{"formula": "GdCrF6", "sg": "R-3", "xc": "r2SCAN+U", "conventional cell volume (hexagonal axes) [Å³]": 365.0, "number of formula units Z": 3}
{"formula": "α-La2S3", "xc": "HSE06+D3", "conventional cell volume [Å³]": 477.4, "number of formula units Z": 4}
{"formula": "zinc-blende SiC", "xc": "Tersoff (force field)", "conventional cell volume (Z = 4) [Å³]": 82.84, "volume per atom [Å³]": 10.36}
{"formula": "InGa2AlSb3As", "sg": "Cm", "xc": "PBE", "conventional cell volume [Å³]": 480.2, "number of formula units Z": 2}
{"formula": "La2Hf2N7", "sg": "C2/m", "xc": "r2SCAN", "conventional cell volume [Å³]": 344.7, "number of formula units Z": 2}
{"formula": "Hf4AuZnC2", "sg": "P-6m2", "xc": "MACE-MPA-0 (machine-learned potential)", "conventional cell volume [Å³]": 131.4, "number of formula units Z": 1}
{"formula": "WO3", "sg": "P4/nmm", "xc": "LDA", "conventional cell volume (Z = 2) [Å³]": 108.9}
{"formula": "ThSi2-type BaGe2", "sg": "I41/amd", "xc": "RPBE", "conventional cell volume (12 atoms) [Å³]": 358.0}
{"formula": "Pb2CGe", "sg": "R3m", "xc": "PBE", "conventional cell volume (hexagonal axes) [Å³]": 311.0, "number of formula units Z": 3}
{"formula": "Mg2HfBiO6", "sg": "R3", "xc": "PET-MAD-S 1.6 (machine-learned potential)", "conventional cell volume (hexagonal axes) [Å³]": 358.5, "number of atoms in the cell": 30}
{"formula": "calcite-type CdCO3", "xc": "HSE06", "conventional cell volume (hexagonal axes, Z = 6) [Å³]": 348.6}
{"formula": "TiTa2Ge3Si3", "sg": "C2", "xc": "PET-OMat-S (machine-learned potential)", "conventional cell volume (Z = 2) [Å³]": 277.5, "volume per atom [Å³]": 15.42}
{"formula": "Ga2ScBN4", "sg": "P-6m2", "xc": "rev-vdW-DF2", "conventional cell volume [Å³]": 120.9, "number of atoms in the cell": 8}
{"formula": "Pd5CdP", "sg": "P4/mmm", "xc": "r2SCAN", "conventional cell volume [Å³]": 108.4, "number of atoms in the cell": 7}
{"formula": "ScNiIrSi2", "sg": "I-4m2", "xc": "r2SCAN", "conventional cell volume [Å³]": 146.9, "number of formula units Z": 2, "volume per atom [Å³]": 14.69}
{"formula": "CaSiP2", "sg": "P4_12_12", "xc": "r2SCAN", "conventional cell volume [Å³]": 1354, "number of formula units Z": 16}
{"formula": "LaHfPd6", "sg": "P4/mmm", "xc": "r2SCAN", "conventional cell volume [Å³]": 137.0, "number of atoms in the cell": 8}
{"formula": "wurtzite-derived Zn2SbN3", "xc": "PBEsol", "conventional cell volume [Å³]": 307.5, "number of formula units Z": 4, "volume per atom [Å³]": 12.81}
{"formula": "PdRh3Ni", "sg": "Cm", "xc": "r2SCAN", "conventional cell volume (Z = 2) [Å³]": 134.0}
{"formula": "rock-salt ZnS", "sg": "Fm-3m", "xc": "PBE", "conventional cell volume (Z = 4) [Å³]": 134.0, "volume per atom [Å³]": 16.75}
{"formula": "Bi2WO6", "sg": "P2_12_12_1", "xc": "HSE06", "conventional cell volume (Z = 4) [Å³]": 524.5, "volume per atom [Å³]": 14.57}
{"formula": "rock-salt BP", "xc": "PET-OMat-S (machine-learned potential)", "conventional cell volume [Å³]": 77.63, "number of formula units Z": 4, "volume per atom [Å³]": 9.704}
{"formula": "In3NbS6", "sg": "Imm2", "xc": "r2SCAN+rVV10", "conventional cell volume [Å³]": 1779, "number of atoms in the cell": 80}
{"formula": "Ca2TiF6", "sg": "Pmmn", "xc": "r2SCAN+U", "conventional cell volume [Å³]": 458.6, "number of formula units Z": 4, "volume per atom [Å³]": 12.74}
{"formula": "RhRu7", "sg": "Fm-3m", "xc": "PBEsol", "conventional cell volume (32 atoms) [Å³]": 427.7, "volume per atom [Å³]": 13.37}
{"formula": "MgCd5Te6", "sg": "P3m1", "xc": "PET-OMAD-S+D3(BJ) (machine-learned potential)", "conventional cell volume (12 atoms) [Å³]": 393.8}
{"formula": "rock-salt BaS", "xc": "PBEsol", "conventional cell volume (8 atoms) [Å³]": 253.7, "volume per atom [Å³]": 31.72}
{"formula": "Hf2Mn", "sg": "Fd-3m", "xc": "r2SCAN", "conventional cell volume [Å³]": 1838, "number of formula units Z": 32, "volume per atom [Å³]": 19.15}
{"formula": "K2Ca2AsBi", "sg": "P4mm", "xc": "MACE-MPA-0 (machine-learned potential)", "conventional cell volume [Å³]": 218.8, "number of atoms in the cell": 6}
{"formula": "HgMg2ZnTe4", "sg": "Pmm2", "xc": "MS1", "conventional cell volume (8 atoms) [Å³]": 261.9, "volume per atom [Å³]": 32.74}
{"formula": "Fr2TlBiCl6", "sg": "P2_1/c", "xc": "r2SCAN+rVV10", "conventional cell volume (Z = 2) [Å³]": 721.2, "volume per atom [Å³]": 36.06}
{"formula": "CoHfF6", "sg": "P2_1/c", "xc": "r2SCAN+U", "conventional cell volume [Å³]": 242.4, "number of atoms in the cell": 16, "volume per atom [Å³]": 15.15}